## Ti6Zn2Al3In in I4mm
HSE12s results
conventional cell volume: 391.9 Å³
number of formula units Z: 2

## Sr2InBiP in P21/m
r²SCAN+rVV10 results
volume of the conventional unit cell: 333.9 Å³
number of atoms in the cell: 10